Calculated properties

Within r2SCAN meta-GGA, orthorhombic Hf3FeSi3 (Cmcm, No. 63) is found to have a unit cell volume of 449.1 Å³, a number of atoms in the cell of 28 and a volume per atom of 16.04 Å³.

orthorhombic KAgF2 (Pmma, No. 51) was studied in SevenNet-0 (machine-learned potential), where its unit-cell volume equals 141.1 Å³, its number of formula units Z equals 2 and its volume per atom equals 17.64 Å³.

LaSc2Rh9 (C2/m) was studied in DFT (PBEsol), where its conventional cell volume (Z = 2) equals 392.4 Å³.

Within PET-OMat-S (machine-learned potential), ZnSnSb2 (I-42d) is found to have a unit cell volume of 525.2 Å³ and a number of atoms in the cell of 16.